crystal	symmetry	functional	result
TaNbAsP	Pc	PBE	unit cell volume (8 atoms) 134.4 Å³; volume per atom 16.80 Å³
cesium lithium tungstate	I-4	PBE	unit-cell volume 301.8 Å³; number of atoms in the cell 14
copper	-	PBE	cell volume V 47.64 Å³; number of atoms in the cell 4
BaIr2Tl5	Immm	PBEsol	volume of the conventional unit cell (16 atoms) 403.9 Å³
AgCuSb2Se4	P-1	r2SCAN	conventional cell volume (16 atoms) 416.3 Å³
CaSnSe2	C2/m	r2SCAN+SOC	volume of the conventional unit cell 214.4 Å³; number of formula units Z 2
V2CrB6	P6/mmm	PBEsol	unit cell volume (9 atoms) 68.42 Å³
MgRuB2	Pnma	r2SCAN	unit-cell volume 174.1 Å³; number of atoms in the cell 16
CdZnV2O7	Ima2	PBE+U	cell volume V (44 atoms) 509.1 Å³
Ag2CdGeS3Te	Pm	PBEsol	unit-cell volume 388.1 Å³; number of formula units Z 2; volume per atom 24.26 Å³
CaAl2Se4	I422	r2SCAN+D3(BJ)-ATM	volume of the conventional unit cell (14 atoms) 347.9 Å³
lanthanum tantalum oxynitride	I212121	r2SCAN	unit-cell volume (20 atoms) 265.2 Å³
MgRhCuSn	F-43m	r2SCAN+rVV10	unit cell volume 248.2 Å³; number of formula units Z 4; volume per atom 15.51 Å³
Fe3Pd	Fm-3m	r2SCAN	cell volume (Z = 4) 206.1 Å³
GeSSe	C2/m	rev-vdW-DF2	cell volume 262.2 Å³; number of atoms in the cell 12
ZrNiSi2	Cmcm	HSE06	unit cell volume 230.5 Å³; number of atoms in the cell 16
Cd2SeTe	Pmmn	LDA	unit-cell volume 193.8 Å³; number of formula units Z 2
Zn5S4Te	Imm2	r2SCAN	unit cell volume 423.2 Å³; number of formula units Z 2
Cr2In	I4/mmm	PET-OMat-S (machine-learned potential)	unit-cell volume (Z = 2) 88.90 Å³; volume per atom 14.82 Å³
ordered NbReS3.5Te0.5	Pm	rVV10	unit cell volume 239.2 Å³; number of atoms in the cell 12
C34H54Te2	P-1	HSE06+D3	volume of the conventional unit cell 778.2 Å³; number of atoms in the cell 90
anhydrite (calcium sulfate)	-	r2SCAN	unit cell volume (24 atoms) 304.7 Å³; volume per atom 12.70 Å³
FeRu3	Pmm2	PBEsol	unit cell volume (4 atoms) 50.22 Å³
K4ScNp3O12	C2/m	r2SCAN+U	unit cell volume (40 atoms) 597.2 Å³; volume per atom 14.93 Å³